Computed values

1. Ga<sub>2</sub>Ag<sub>2</sub>Se<sub>3</sub>S (C2, No. 5): DFT-r2SCAN energy separation between the two highest valence bands 0.19 eV
2. Ag<sub>3</sub>Cu<sub>3</sub>La<sub>2</sub>Sr (P-62m, No. 189): TASK N(E) within ~0.2 eV of E<sub>F</sub> 0.568 states/eV per atom
3. (001)-oriented GaBe<sub>2</sub>CuSe<sub>4</sub> surface (I-42m, No. 121), outermost layer a half layer of Be, subsurface 2 Se, from the bulk band edges: DFT-HSE06 CBM depth below vacuum 2.88 eV
4. (210)-oriented Ag<sub>2</sub>B<sub>2</sub>Se<sub>3</sub>S surface (C2, No. 5), outermost layer S, subsurface Ag, from the bulk band edges: DFT-HSE06 VBM depth below vacuum 5.86 eV
5. Ga<sub>11</sub>Ca<sub>28</sub> (Imm2, No. 44): DFT-r2SCAN magnetic polarization J 0.008 T, spin polarization ratio at the Fermi level 66 %
6. NbHoSr<sub>2</sub>O<sub>6</sub> (Fm-3m, No. 225): DD-r²SCANH (remark: 4f levels left out) calculated E<sub>gap</sub> 5.51 eV
7. Ga<sub>2</sub>Pd<sub>2</sub>PtLa (Cmmm, No. 65): DFT-PBEsol cell volume per atom 17.9 Å^3/atom
8. HfCrAl6 (P4/mmm): PBEsol+DMFT max. long-lived d moment (PM state) 1.785 Bohr magnetons, largest instantaneous d-shell magnetic moment 2.565 Bohr magnetons
9. Pu<sub>3</sub>Fr<sub>2</sub>S<sub>6</sub> (C2/m, No. 12): r²SCAN+rVV10 principal EFG component V<sub>zz</sub> at the Fr site -31.9 ×10²¹ V/m², EFG asymmetry parameter η at the Fr site 0.00
10. Ta<sub>2</sub>Ca<sub>4</sub>O<sub>9</sub> (P-3c1, No. 165): DFT-r2SCAN r2SCAN Boltzmann-transport lattice thermal conductivity κ<sub>l</sub> along the best-conducting direction at room temperature 5.08 W/m·K
11. orthorhombic BaZnOS(001)/wurtzite-stannite Cu<sub>2</sub>CdSiSe<sub>4</sub>(010): r²SCAN+rVV10 with HSE06 band edges hole barrier from BaZnOS into Cu<sub>2</sub>CdSiSe<sub>4</sub> 0.09 eV, electron barrier from Cu<sub>2</sub>CdSiSe<sub>4</sub> into BaZnOS 1.90 eV
12. amorphous Al<sub>25</sub>Si<sub>12.5</sub>O<sub>62.5</sub> (at.%), potassium at an interstitial site, average over sites: DFT-r2SCAN (remark: the same calculation in HSE06 failed its lab check; a learned potential made the glass) (+/0) thermodynamic transition level above the valence band edge 4.37 eV
13. MnCa<sub>2</sub>N<sub>3</sub> (P-1, No. 2): DFT-r2SCAN VB1–VB2 splitting in the spin channel of the VBM 0.86 eV
14. Ga<sub>3</sub>Pd (Cmcm, No. 63): DFT-r2SCAN position of the reflectivity dip 630 nm, reflectance at the dip 64 %
15. La2Sc2Ge2H (I4/mmm): DFT-r2SCAN average imaginary part of the interband relative permittivity (800–2500 nm) 17
16. YLiKF<sub>5</sub> (P2<sub>1</sub>/c, No. 14), antisite yttrium on the lithium sublattice: r²SCAN with HSE06 band edges (2+/+) thermodynamic transition level above the valence band edge 7.22 eV, (2+/+) thermodynamic transition level below the conduction band edge 2.34 eV, (+/0) thermodynamic transition level above the valence band edge 7.95 eV, (+/0) thermodynamic transition level below the conduction band edge 1.62 eV, (0/-) thermodynamic transition level above the valence band edge 8.76 eV, (0/-) thermodynamic transition level below the conduction band edge 0.80 eV
17. forsterite (Mg<sub>2</sub>SiO<sub>4</sub>), native silicon interstitial: r²SCAN with HSE06 band edges (remark: further charges may be stable) spectral width of the emission at room temperature (e⁻ capture, initial q = +3) 0.84 eV
18. GaBa<sub>2</sub>N (Pnma, No. 62): r²SCAN+rVV10 ε<sub>2</sub> at 3 eV excluding the intraband (Drude) term 5.8, ε<sub>2</sub> at 5 eV excluding the intraband (Drude) term 4.5
19. AgPt<sub>2</sub>Fe (P4/mmm, No. 123): DFT-r2SCAN absolute value of the spin moment μ<sub>S</sub> at the Fe site (SOC included) 3.40 Bohr magnetons
20. NbTaO<sub>5</sub> (Pnma, No. 62): DFT-r2SCAN r2SCAN high-frequency relative permittivity 4.04
21. MgTe (F-43m, No. 216): r²SCAN+rVV10 and r²SCAN k²_max (thickness-shear mode) 1.8 %, largest effective transverse piezoelectric coefficient of a clamped film 0.15 C m⁻², maximum thin-film energy harvesting figure of merit 0.4 GPa
22. hexagonal MgRbF<sub>3</sub>, fluorine-site vacancy, Wyckoff position 6h (0.52, 0.04, 0.25): r²SCAN with HSE06 band edges (remark: further charges may be stable) ZPL position for hole capture by a center of charge 0 7.20 eV, relaxation energy E<sub>rel</sub> (hole capture, initial charge 0) 1.65 eV, average phonon energy ⟨ħω⟩ for hole trapping at a defect of charge 0 48 meV, lower bound on the HR factor for hole capture at charge 0 34.2, classical barrier for nonradiative hole capture in charge state 0 4.68 eV, free-to-bound emission peak (radiative hole capture, initial q = 0) 5.55 eV
23. Ga2GeTe (I-42d): a calculation of effective masses (r²SCAN on HSE06's structure, without spin-orbit coupling) electron density-of-states effective mass 0.04 m_e, hole density-of-states effective mass 0.90 m_e, avg. m<sub>h</sub>* 0.33 m_e, minimum energy separation to the next conduction band for states near the CBM 0.63 eV, lightest principal electron mass 0.05 m_e, effective electron mass m<sub>n</sub>* in the direction of largest mass 0.05 m_e
24. α-GaN, scandium–beryllium defect pair (Sc<sub>Ga</sub>–Be<sub>i</sub>): DFT-HSE06 (remark: at or just beyond a band edge in HSE06) (2+/+) thermodynamic transition level above the valence band edge 3.30 eV, (2+/+) thermodynamic transition level below the conduction band edge -0.10 eV
25. VCr<sub>2</sub>Se<sub>4</sub> (C2/m, No. 12): DFT-r2SCAN compression modulus 67 GPa
26. In<sub>2</sub>CuHf (P4/mmm, No. 123): DFT-r2SCAN unscreened Drude ħω_p 4.90 eV, lowest bare plasma energy over all polarisations 4.81 eV, first (lowest) plasmon energy 13.15 eV, total solar absorptance of an opaque surface 46 %, T<sub>vis</sub> of a 10 nm film 19 %, spectral width of the indefinite-permittivity range 0.00 eV
27. amorphous C63Si37 at 2.143 g/cm³: r²SCAN+rVV10 (remark: a learned potential made the glass) harmonic phonon specific heat at 500 K 1.06 kJ/(kg K), harmonic phonon specific heat at 600 K 1.14 kJ/(kg K)
28. CuMgYP<sub>2</sub> (P3m1, No. 156), p-type conduction: HSE06+SOC maximum power factor divided by relaxation time at room temperature 6.2 ×10¹⁰ W/(m K² s), maximum power factor divided by relaxation time at 600 K 16 ×10¹⁰ W/(m K² s), maximum power factor divided by relaxation time at 900 K 33 ×10¹⁰ W/(m K² s)
29. Ba3In2Sn4 (C2/m): DFT-HSE06 calculated E<sub>gap</sub> 0.00 eV
30. GaAgGe<sub>2</sub>O<sub>6</sub> (C2/c, No. 15): DFT-r2SCAN ratio of bulk to shear moduli (K/G) 2.51, longitudinal wave velocity 4.26 km s⁻¹, shear sound velocity 2.17 km s⁻¹, average sound velocity 2.43 km s⁻¹, Θ<sub>D</sub> 301 K, amorphous limit of the lattice thermal conductivity 0.83 W/m·K
31. Cu<sub>4</sub>Tm<sub>3</sub>Si<sub>4</sub> (Immm, No. 71): DFT-r2SCAN ε<sub>2</sub> at 0.5 eV excluding the intraband (Drude) term 39, ε<sub>2</sub> at 0.75 eV excluding the intraband (Drude) term 19, ε<sub>2</sub> at 1 eV excluding the intraband (Drude) term 16, ε<sub>2</sub> at 1.25 eV excluding the intraband (Drude) term 15, ε<sub>2</sub> at 1.5 eV excluding the intraband (Drude) term 15, ε<sub>2</sub> at 2 eV excluding the intraband (Drude) term 20
32. Pt<sub>4</sub>La<sub>3</sub>Sb<sub>4</sub> (Immm, No. 71): DFT-r2SCAN plasma energy ħω_p 2.40 eV, Fermi-surface rms average of v<sub>F</sub> 4.28 ×10⁵ m/s, resistivity–mean free path product (ρλ) 38.7 ×10⁻¹⁶ Ω m², lowest Drude plasma frequency 1.27 eV, maximum Drude plasma frequency 2.80 eV, figure of merit ρλ along the optimal transport axis 28.3 ×10⁻¹⁶ Ω m²